Computed values

wurtz-kesterite Cu2ZnSiS4
functional: DFT-r2SCAN
energy above the ground-state hull: 0.0 meV/atom
atomization energy per atom: 3.90 eV per atom
volumetric mass density: 4.04 g cm⁻³
experiment: Cu2ZnSiS4 (α, orthorhombic): density = 3.964 g/cm³ (X-ray density)

a-Y0.4O0.6, arsenic replacing yttrium, arithmetic mean over sites
functional: DFT-HSE06
remark: this method failed its lab check; a learned potential made the glass
ε(2+/0) − E_v: 2.21 eV
E_c − ε(2+/0): 2.95 eV

PuAm2O6 [No. 164]
functional: r2SCAN+U
calculated band gap with SOC: 0.00 eV

Tl [No. 194], (10-13)-oriented surface
functional: r2SCAN+rVV10
surface energy: 0.56 J m-2
experiment: Tl (phase not stated): mean surface energy = 0.56 J/m² (553 K)

CsK2OI [No. 123]
functional: r2SCAN+rVV10
in-plane (ab) electron effective mass: 0.45 m0
m_e* along c: 0.29 m0

K2CaZn2Se4 [No. 12]
functional: r2SCAN+rVV10
electric field gradient V_zz at K: -0.38 ×10²¹ V/m²
quadrupole asymmetry parameter for potassium: 0.17
K quadrupolar coupling magnitude: 0.558 MHz
highest-frequency K NQR line: 0.280 MHz
electric field gradient V_zz at Ca: 3.36 ×10²¹ V/m²
quadrupole asymmetry parameter for calcium: 0.02

Mg5TiO4(BO3)2 [No. 26]
functional: DFT-r2SCAN
NN B–O separation: 1.35 Å
NN Mg–O separation: 1.86 Å
NN Ti–O separation: 1.94 Å

K2Fe(HPO4)(H2PO4)F2 [No. 4]
functional: r2SCAN+U
mean local plus induced spin moment per Fe atom: 5 μB

Na3AgBr4 [No. 221]
functional: r2SCAN+rVV10
average Bader volume of Na: 9.3 Å³
average Bader volume of Ag: 20.9 Å³
average Bader volume of Br: 37.7 Å³

M-LiTa3O8, nitrogen replacing oxygen, 8f (0.12, 0.2, 0.6), growth conditions giving the lowest defect formation energy
functional: r2SCAN with HSE06 band edges
defect formation energy at mid-gap: 2.05 eV

antiperovskite Sr3SbN, T/K = 300
functional: r2SCAN+rVV10
third- to second-order force ratio F_3/F_2 in percent at classical thermal displacements: 15
percentage contribution of four-phonon processes to the scattering of heat-carrying phonons: 15
percentage of lattice thermal conductivity from wave-like tunnelling: 7

double perovskite Ba2MnWO6
functional: r2SCAN+U
average linear thermal expansion coefficient at 300 K from r2SCAN+U in the full quasi-harmonic approximation: 10.7 ppm/°C
degree of cancellation of the positive thermal expansivity contribution by negative-γ phonon modes at T = 300 K (Hubbard-corrected r2SCAN): 0.00 %

K2CuBi [Cmcm], (100) surface
functional: DFT-r2SCAN
surface ionization potential: 1.88 eV

La2Rh5Zn2In [No. 127]
functional: DFT-r2SCAN
electronic density of states at the Fermi level N(E_F): 0.50 per eV per atom

Pt3Ir2PdNi6 [No. 25]
functional: DFT-PBEsol
volumetric mass density: 15.62 g cm⁻³
⟨d_NN⟩: 2.573 Å
a-axis length: 3.658 Å
lattice parameter b: 3.751 Å
c: 11.06 Å
mean Pt-site bond distance (CN = 12): 2.616 Å

K5Pb2S5 [No. 12]
functional: r2SCAN+rVV10
remark: has imaginary modes
most negative phonon frequency: -110 cm-1
high-frequency edge of the phonon DOS: 294 cm-1